Simulation summary

Sn<sub>2</sub>Hg<sub>2</sub>BaNa (P-6m2, #187) | DFT (PBE) | unit cell volume: 178.0 Å³ | number of atoms in the cell: 6 | volume per atom: 29.66 Å³
SnPtS (Pca2<sub>1</sub>, #29) | PET-MAD-S 1.6 (machine-learned potential) | conventional cell volume (12 atoms): 234.6 Å³ | volume per atom: 19.55 Å³
Heusler SnTiFe<sub>2</sub> (Fm-3m, #225) | r²SCAN+rVV10 | cell volume V: 228.0 Å³ | number of atoms in the cell: 16 | volume per atom: 14.25 Å³
orthorhombic barium difluoride | vdW-DF | volume of the conventional unit cell: 226.0 Å³ | number of atoms in the cell: 12
Li2Y (Fd-3m) | SevenNet-l3i5 (machine-learned potential) | unit cell volume (24 atoms): 556.1 Å³
Bi<sub>3</sub>AuPd<sub>4</sub>Sr<sub>2</sub> (P-4m2, #115) | r²SCAN+rVV10 | cell volume (10 atoms): 240.3 Å³
BiScO<sub>3</sub> (C2/m, #12) | r2SCAN meta-GGA | unit cell volume: 287.2 Å³ | number of atoms in the cell: 20 | volume per atom: 14.36 Å³
CoTcTi<sub>2</sub> (Fm-3m, #225) | r2SCAN meta-GGA | unit cell volume: 222.2 Å³ | number of atoms in the cell: 16
uranium monoarsenide (Pm-3m, #221) | HSE06 hybrid DFT | cell volume: 43.91 Å³ | number of atoms in the cell: 2 | volume per atom: 21.96 Å³
Sc4ZrRh5 (P4/mmm) | PET-OMat-S (machine-learned potential) | conventional cell volume: 171.3 Å³ | number of formula units Z: 1
AlInSb<sub>2</sub> (P-4m2, #115) | SevenNet-l3i5 (machine-learned potential) | cell volume V: 132.8 Å³ | number of atoms in the cell: 4
In2Ga2AlP5 (Imm2) | r²SCAN+D3(BJ)-ATM | cell volume V (20 atoms): 442.4 Å³